Computed values

DFT (r2SCAN) predicts that AlSrF6 (R-3m, rhombohedral) has a mass per unit volume of 3.94 g/cm3.
r2SCAN+rVV10 predicts that Be4Hg15GdAsSe19 (P1, triclinic) has a mass per unit volume of 7.71 g/cm3, an energy relative to competing phases of 68 meV per atom and a cohesive energy per atom of 2.55 eV per atom.
DFT (r2SCAN) predicts that TaN (P-6m2) has a mass per unit volume of 15.07 g/cm3, an energy relative to competing phases of 35 meV per atom, a cohesive energy per atom of 7.70 eV per atom and an electronic DOS g(E_F) of 0.05 per eV per atom. In the lab, TaN (hexagonal, P-62m) shows a density of 14.1 g/cm³ (directly measured, not X-ray density) and a cohesive energy of 7.8 eV per atom (atomization enthalpy at 298 K, thermochemical cycle).
r2SCAN+rVV10 predicts that Na2UO4 (sodium monouranate) (P2/m, monoclinic) has a mass per unit volume of 5.26 g/cm3, an energy relative to competing phases of 52 meV per atom and a cohesive energy per atom of 5.59 eV per atom. When Na2UO4 (orthorhombic, Fmmm) is measured, the density is 5.51 g/cm³.
r2SCAN+rVV10 predicts that Cu4BiO3 (Cc, monoclinic) has a mass per unit volume of 7.99 g/cm3, an energy relative to competing phases of 68 meV per atom, a cohesive energy per atom of 4.12 eV per atom and an electronic DOS g(E_F) of 0.04 per eV per atom.
r2SCAN+rVV10 predicts that WMoTe4 (Cmm2) (remark: elastically unstable) has a mass per unit volume of 8.31 g/cm3.
r2SCAN+rVV10 predicts that In11Si31Te58 glass (remark: a learned potential made the glass) has a mass density ρ_m of 4.657 g/cm3, an elastic modulus (E) of 22.583 GPa, a ⟨CN⟩ of 2.884, an avg. bond length of 2.600 angstrom and a formation energy per atom of -0.058 eV per atom.
r2SCAN+rVV10 predicts that 29.9Nb2O5·42.9HfO2·27.3TiO2 glass (remark: a learned potential made the glass) has a mass density ρ_m of 5.813 g/cm3, an elastic modulus (E) of 100.114 GPa, an average number of nearest neighbors per cation of 5.951, an avg. bond length of 2.013 angstrom and a formation energy per atom of -3.196 eV per atom.
r2SCAN+rVV10 gives Cr2SiBi (P-6m2, hexagonal) a mass per unit volume of 7.46 g/cm3, an energy relative to competing phases of 353 meV per atom, a cohesive energy per atom of 3.52 eV per atom and an electronic DOS g(E_F) of 0.40 per eV per atom.
DFT (r2SCAN) gives Cu3CsSe3 (Pm-3n, cubic) a mass per unit volume of 5.85 g/cm3, an energy relative to competing phases of -20 meV per atom, a cohesive energy per atom of 3.40 eV per atom and an electronic DOS g(E_F) of 0.66 per eV per atom.
r2SCAN+D3(BJ) gives Ga2AlTl3Se4Te2 (Cm, monoclinic) a mass per unit volume of 6.253 g/cm3, a mean NN distance of 2.554 angstrom, a unit-cell parameter a of 17.04 angstrom, a b-axis length of 4.042 angstrom, a c-axis lattice parameter of 12.53 angstrom and a conventional unit cell angle β of 123.7 °.
r2SCAN+rVV10 predicts that amorphous La91Zr9 oxide (remark: a learned potential made the glass) has a mass density ρ_m of 6.139 g/cm3, an elastic modulus (E) of 80.2 GPa, an average number of nearest neighbors per cation of 6.30, an avg. bond length of 2.423 angstrom and a formation energy per atom of -3.66 eV per atom.
r2SCAN+rVV10 gives Al5Mn6Si6 (Pmm2, orthorhombic) a mass per unit volume of 5.00 g/cm3, an energy relative to competing phases of 138 meV per atom, a cohesive energy per atom of 4.23 eV per atom and an electronic DOS g(E_F) of 0.12 per eV per atom.
r2SCAN+rVV10 gives Mo2TeS3 (P3m1, trigonal) a mass per unit volume of 5.84 g/cm3, an energy relative to competing phases of 55 meV per atom and a cohesive energy per atom of 4.72 eV per atom.
DFT (r2SCAN) gives LaAg2GeSi (I4mm) a mass per unit volume of 7.438 g/cm3, a mean NN distance of 2.649 angstrom, a unit-cell parameter a of 4.336 angstrom, a c-axis lattice parameter of 10.81 angstrom and an average Ag-site bond length (4 nearest neighbors) of 2.641 angstrom.
r2SCAN+rVV10 predicts that Ge36Se14S50 glass (remark: a learned potential made the glass) has a dens. of 3.24 g/cm3.